UInCuTe3 in Cmcm by HSE06 → calculated minimum direct band gap 1.08 eV
epsilon-Bi2O3 by r2SCAN → calculated minimum direct band gap 2.70 eV [experiment: Bi2O3 (β, tetragonal, P-421c): band gap 2.58 eV]
Pb3As2Te6 in R-3m by HSE06 → calculated minimum direct band gap 0.58 eV, calculated Eg^SOC 0.16 eV, calculated minimum vertical band gap in the presence of SOC 0.16 eV
Na2CeScCl8 in P2/m by HSE06 → calculated minimum direct band gap 4.18 eV
cubic MnKF3 by LAK → calculated minimum direct band gap 3.35 eV
Sc2Ba3O5Br2 in I4/mmm by HSE06 → calculated minimum direct band gap 5.47 eV, calculated Eg^SOC 5.23 eV
PaCs2I4Cl2 in C2/m by HSE06 → calculated minimum direct band gap 3.23 eV
MnAgH2Cl8 in C2/m by r2SCAN+U+rVV10 → calculated minimum direct band gap 0.60 eV